* EuCo9Si2 in I41/amd: PBE+U conventional cell volume (Z = 4) 597.6 Å³, volume per atom 12.45 Å³